Calculated properties

Q: What does DFT (r2SCAN) give for In2SiO3 [Pnma, #62]?
A: The density is 4.46 g/cm³, the energy above competing phases is 84 meV/atom, the cohesive energy is 4.95 eV/atom and the states at Fermi level is 0.03 per eV per atom.

Q: What does rVV10 give for SnNb2O6 [C2/c, #15]?
A: The formation energy is -2.6 eV/atom.

Task: estimate the DFT (PBEsol) result for Ca4AsSeSCl [I-4m2, #119] (-0.5% [100] uniaxial strain).
Answer: lowest optical phonon at the zone centre (negative if imaginary) 89.39 cm⁻¹

Q: What does r²SCAN+U give for TlCeNiF6 [P-31c, #163]?
A: The magnetisation is 0.21 T.

Task: estimate the HSE06+D3 result for CH7P7O4 [Pc, #7].
Answer: electron effective mass 2.54 m_e

Q: What does HSE06 + spin-orbit coupling give for mobile electrons in LiNb3O8 [P2_1/c, #14]?
A: The Seebeck coefficient at 900 K (doping 1e+18 per cm³) is -800 μV/K, the Seebeck coefficient at 900 K (doping 1e+19 per cm³) is -601 μV/K, the Seebeck coefficient at 900 K (doping 1e+20 per cm³) is -403 μV/K and the Seebeck coefficient at 900 K (doping 1e+21 per cm³) is -206 μV/K.

Q: What does r²SCAN+rVV10 give for V3Ge(111) [Pm-3n] on top of Bi2O2Te(112) [I4/mmm] (remark: this method failed a lab check: work of separation)?
A: The work of separation is 3.11 J/m².

Task: estimate the DFT (r2SCAN) result for Sr2PtZn [P2_1/m, #11].
Answer: volume 29 Å³/atom